First-principles data

MgBH3 (Pnma) was studied in r²SCAN, where its enthalpy of formation equals -0.17 eV/atom. Within r²SCAN, TiTaRh (C2/m) is found to have a mean Bader atomic volume of titanium of 10.7 Å3, a mean Bader atomic volume of tantalum of 17.5 Å3 and a mean Bader atomic volume of rhodium of 19.8 Å3. AgNb2Te4 (Pm) was studied in r²SCAN+rVV10, where its plasma energy equals 1.88 eV, its root-mean-square Fermi velocity equals 2.86 ×10⁵ m/s, its product of resistivity and mean free path equals 42.0 ×10⁻¹⁶ Ω m², its lowest Drude plasma frequency equals 1.20 eV, its plasma frequency along the direction where it is highest equals 2.54 eV and its ρλ along the most favorable axis equals 24.9 ×10⁻¹⁶ Ω m². Hf2Rh5P (Pbam, no. 55) was studied in r²SCAN, where its real dielectric function ε1(633 nm) equals 12 and its imaginary part of the dielectric function at 633 nm equals 25. Na5Tm4Si4O16F (I-4, no. 82) (calculated at 300 K) was studied in r²SCAN, where its lattice thermal conductivity κL in the a direction equals 1.7 W m⁻¹ K⁻¹, its lattice thermal conductivity κl in the b direction equals 1.7 W m⁻¹ K⁻¹ and its κ_lat (c axis) equals 2.4 W m⁻¹ K⁻¹. Within r²SCAN+rVV10, CsK3Tl2Cl6 (C2/m) is found to have a cell volume per atom of 32.7 Å^3/atom. CdI2-type silicon disulfide (shear strain of +3.6% between the [11-20] and [0001] directions) was studied in LDA, where its calculated direct gap Eg,dir equals 1.805 eV. Within r²SCAN, Cu2SiO3 (Cmc21) is found to have a BTE-calculated LTC along the a axis at 300 K using r2SCAN of 4.74 W m⁻¹ K⁻¹, a lattice thermal conductivity along the b axis at 300 K (BTE, r2SCAN) of 2.83 W m⁻¹ K⁻¹, a κL,c(300 K) from DFT (r2SCAN) + phonon BTE of 3.59 W m⁻¹ K⁻¹, a MFP below which phonons contribute 50% of κ_lat at 300 K (r²SCAN, BTE) of 5.8 nm, an isotropic average of the lattice thermal conductivity tensor at 300 K without isotopic disorder (phonon Boltzmann equation, r2SCAN meta-GGA) of 3.74 W m⁻¹ K⁻¹ and a Γ_4ph/Γ_total of heat-carrying phonons at 300 K (r2SCAN, BTE) of 20.0 %. calcite-type AlBO3 (R-3c) was studied in r²SCAN (remark: without LO-TO splitting), where its highest-frequency Γ mode without LO–TO splitting equals 1265 1/cm. Within r²SCAN, LaMg2Cu2Sn2 (R-3m) is found to have a La 5d PDOS at EF (states/eV/La atom) of 0.78, a La 4f PDOS at EF (states/eV/La atom) of 0.064, a Cu 3d PDOS at EF (states/eV/Cu atom) of 0.049, a Sn 5s PDOS at EF (states/eV/Sn atom) of 0.006 and a Sn 5p PDOS at EF (states/eV/Sn atom) of 0.13. Within HISS+SOC, TaHf2AlB8 (P6/mmm) is found to have a calculated energy band gap of 0.00 eV. Within r²SCAN, Zn2Ga3Al6 (R-3m, no. 166) is found to have a cell volume per atom of 16.0 Å^3/atom. Within HSE, a neutral Rb vacancy in Rb2PdSSe (Imm2) (35-atom cell) is found to have a calculated maximum bandgap in the neighbourhood of the Fermi energy of 1.985 eV and a calculated E_LUMO − E_HOMO of 0.000 eV. YPdPtSi2 (P4/nmm, no. 129) was studied in r²SCAN, where its imaginary part of the interband dielectric function at 3 eV equals 9.4 and its imaginary part of the interband dielectric function at 5 eV equals 7.9. Li4FeNbO6 (C2, no. 5) was studied in r²SCAN+U, where its electron effective mass mn* (density of states) equals 11 m_e, its effective DOS Nc (T = 300 K) equals 9.2e+20 cm⁻³, its energy separation to the next conduction band of the same spin equals 0.02 eV, its mh* equals 4.6 m_e, its m*_DOS,h equals 6.5 m_e and its valence band effective density of states Nv at 300 K equals 4.1e+20 cm⁻³. A F-on-O substitution in defect spinel Zn2Ti3O8 (24e (0.11, 0.14, 0.39)) was studied in r²SCAN with HSE06 band edges (remark: further charges may be stable), where its emission linewidth at 300 K for hole capture by the 0 charge state equals 0.61 eV. Within r²SCAN with HSE06 band edges, a Si-on-N substitution in Sr2CrN3 (P-1, no. 2) (Wyckoff 2i, x = 0.31, y = 0.92, z = 0.49, growth conditions giving the defect its lowest formation energy) is found to have a defect formation energy of the +1 charge state for EF at the valence band edge of 2.73 eV, a defect formation energy of the 0 charge state for EF at the valence band edge of 3.31 eV and a defect formation energy of the -1 charge state for EF at the valence band edge of 4.54 eV. C18H12O4S4 (P-1, no. 2) was studied in r²SCAN+rVV10, where its electron effective mass mn* (density of states) equals 4.3 m_e, its effective DOS Nc (T = 300 K) equals 2.2e+20 cm⁻³, its ΔE to next CB equals 0.33 eV, its mh* equals 2.5 m_e, its m*_DOS,h equals 4.4 m_e and its valence band effective density of states Nv at 300 K equals 2.3e+20 cm⁻³. Within r²SCAN+rVV10 with HSE06 band edges, Ge on a lattice site in fibrous red phosphorus (P-1, no. 2) (Wyckoff 2i, x = 0.29, y = 0.37, z = 0.33, growth conditions giving the defect its lowest formation energy) is found to have a defect formation energy of the +1 charge state for EF at the valence band edge of 0.42 eV, a defect formation energy of the 0 charge state for EF at the valence band edge of 0.86 eV and a defect formation energy of the -1 charge state for EF at the valence band edge of 1.96 eV. Pb2CdTeO6 (P21/c) was studied in HSE, where its magnetization M equals 0.00 Bohr magnetons per atom. SrMgRu2Ge2 (P4mm, no. 99) was studied in r²SCAN (remark: metallic, and in good metals electrons carry most of the heat), where its Pugh's ratio B/G equals 1.74, its longitudinal speed of sound equals 4.37 km/s, its transverse elastic wave velocity vt equals 2.49 km/s, its Debye-averaged speed of sound equals 2.77 km/s, its Debye temp. equals 302 K and its glass limit of κ_lat equals 0.70 W m⁻¹ K⁻¹. The (011) surface of V2SiO5 (Fddd, no. 70) (top layer half a plane of V, then O) was studied in r²SCAN+U, where its onset of empty surface states below the bulk CB edge equals 0.12 eV and its scalar surface stress ½ Tr f (positive if tensile) equals -0.6 N/m. CsLuCr2O8 (P-3m1, no. 164) was studied in r²SCAN, where its magnitude of the Lu quadrupole coupling constant equals 549 MHz, its position of the highest-frequency peak in the lutetium NQR spectrum equals 118 MHz, its Vzz(Cr) equals -0.27 ×10²¹ V/m², its quadrupole asymmetry parameter for chromium equals 0.00, its magnitude of the Cr quadrupole coupling constant equals 0.994 MHz and its position of the highest-frequency peak in the chromium NQR spectrum equals 0.497 MHz. KBiSSe (R3m, no. 160) was studied in GGA-PBEsol, where its lowest q = 0 optical phonon frequency ν_opt (minus sign if imaginary) equals 72.76 1/cm, its mean electronic dielectric constant ε∞ equals 8.586 and its polarization-averaged long-wavelength refractive index equals 2.930.